Formula  Symmetry  Theory  Result
enargite Cu3AsS4  -  DFT-LDA  volume of the conventional unit cell (16 atoms) 276.3 Å³
Sb4AlP5  R3m  GGA-PBE  unit cell volume (hexagonal axes) 983.2 Å³; number of formula units Z 3
PbCdBa  P6_3/mmc  r2SCAN meta-GGA  volume of the conventional unit cell 214.5 Å³; number of atoms in the cell 6
Al4Sr7Si9  Fmm2  r2SCAN meta-GGA  conventional cell volume 2018 Å³; number of atoms in the cell 80
CeScSb2  Fd-3m  r2SCAN meta-GGA  cell volume 1892 Å³; number of formula units Z 16
Co2CuFeLa4Ge8  Cm  MACE-MPA-0 (machine-learned potential)  unit cell volume (Z = 2) 635.8 Å³
TiGeO4  P63mc  MACE-MPA-0 (machine-learned potential)  conventional cell volume (Z = 2) 276.9 Å³; volume per atom 23.07 Å³
AlInYN3  P3m1  PET-OMat-S (machine-learned potential)  unit cell volume 72.39 Å³; number of atoms in the cell 6
InAl3Bi4  Cm  r2SCAN meta-GGA  unit cell volume (16 atoms) 540.0 Å³; volume per atom 33.75 Å³
ReGa3  Cmmm  GGA-PBE  cell volume V 607.4 Å³; number of formula units Z 8
BaSrSbI  R3m  r2SCAN meta-GGA  conventional cell volume (hexagonal axes) 519.8 Å³; number of atoms in the cell 12; volume per atom 43.32 Å³
Ti2PbN  R-3m  HISS  unit cell volume (hexagonal axes, 12 atoms) 179.7 Å³
RuSe2  Pa-3  GGA-PBEsol  volume of the unit cell 207.4 Å³; number of formula units Z 4; volume per atom 17.28 Å³
SeO2  P42/mnm  PET-MAD-S 1.6 (machine-learned potential)  unit cell volume 70.50 Å³; number of formula units Z 2
Bi2Ge3Se6  R3m  rev-vdW-DF2  volume of the conventional unit cell (hexagonal axes) 852.1 Å³; number of atoms in the cell 33; volume per atom 25.82 Å³
Ce2Ni2Sn  Immm  r2SCAN meta-GGA  volume of the unit cell 211.2 Å³; number of formula units Z 2
Cu3NbSe2S2  Cmm2  r2SCAN meta-GGA  unit cell volume (16 atoms) 346.5 Å³
RuV2TiN4  P-3m1  HSE06 hybrid DFT  unit-cell volume (8 atoms) 71.18 Å³
Bi2YSbTe6  C2/m  r²SCAN+rVV10  unit-cell volume 1389 Å³; number of atoms in the cell 40
AuNaRb3ICl2  Pm  HSE06 hybrid DFT  unit cell volume 306.6 Å³; number of atoms in the cell 8
Ga2CdS3Se  P1  SevenNet-l3i5 (machine-learned potential)  volume of the conventional unit cell 171.6 Å³; number of formula units Z 1
HgBr2·H2O  Cmc21  r²SCAN+rVV10  unit cell volume 552.2 Å³; number of formula units Z 4
ZnSbO2Cl  P2_1/m  r²SCAN+rVV10  volume of the conventional unit cell 161.3 Å³; number of formula units Z 2; volume per atom 16.13 Å³
Pt3Al3Nb2  Pmmn  GGA-PBEsol  cell volume V 247.7 Å³; number of atoms in the cell 16